First-principles data

r²SCAN gives Ti2Ag5C (space group P-3m1) a mean atomic volume of 15.9 Å3/atom. r²SCAN predicts that Li8Ag4BiSb3 (space group P-43m) has a mean atomic volume of 18.4 Å3/atom. SevenNet-0 (machine-learned potential) gives MgCdInBi (space group Pmmm) a mean atomic volume of 26.8 Å3/atom. PET-OMAD-S (machine-learned potential) predicts that In2Ga2AlAs5 (space group Imm2) has a mean atomic volume of 24.8 Å3/atom.